Computed values

Formula	Symmetry	System	Theory	Result
Mg5Pd4Pt	P4/mmm	-	r²SCAN	Pd 4d orbital occupancy per atom 9.7; occupied Pd 4d band center relative to the Fermi level -3.27 eV; Pt 5d orbital occupancy per atom 9.4; occupied Pt 5d band center relative to the Fermi level -3.39 eV
AcSF	P4/nmm, no. 129	Fe_Ac defect, growth conditions giving the lowest defect formation energy	r2SCAN with HSE06 band edges	formation energy at the VBM for charge state +1 1.56 eV; formation energy at the VBM for charge state 0 2.18 eV; formation energy at the VBM for charge state -1 3.54 eV; formation energy at the VBM for charge state -2 6.54 eV